Task: estimate the N12 result for monoclinic La6IrRhO14 (No. 12).
Answer: total spin moment 0.24 μB per formula unit

Task: estimate the DFT (r2SCAN) result for Si4As2S11 (Cm).
Answer: total magnetic moment per formula unit 0.00 μB

Task: estimate the DFT (r2SCAN) result for trigonal TiNb3Al20 (No. 149).
Answer: total spin moment per formula unit 2.35 μB

Q: What does DFT (r2SCAN) give for cubic Dy2RhAu (No. 225) (remark: 4f moments left out)?
A: The magnetic moment is 0.00 μB per formula unit.